First-principles data

an independent-particle absorption spectrum (r2SCAN, shifted to HSE06's gap) predicts that BaRuF5 in P212121 (gap: HSE06, wavelength: 589, thickness: 500) has a calculated height of the onset of absorption above the band gap of 0.09 eV, a refractive index at 589 nm of 1.78 and a birefringence at 589 nm of 0.112.

an independent-particle absorption spectrum (r2SCAN, shifted to HSE06's gap) predicts that K2TeO3 in P-3 (gap: HSE06, wavelength: 589, thickness: 500) has a calculated height of the onset of absorption above the band gap of 0.20 eV, a refractive index at 589 nm of 1.73 and a birefringence at 589 nm of 0.108.

an independent-particle absorption spectrum (r2SCAN, shifted to HSE06's gap) gives orthorhombic Zn₂PN₃ in Cmc2₁, orthorhombic a calculated height of the onset of absorption above the band gap of 0.90 eV, a birefringence at 589 nm of 0.006 and a refractive index at 589 nm of 2.18.